Simulation summary

Q: What does r2SCAN+SOC give for Sr3Fe2IrO9 in P-3m1?
A: The magneto-crystalline anisotropy energy density K_MCA is 2.88 MJ/m³ and the MCA energy is 1.1 meV per magnetic atom.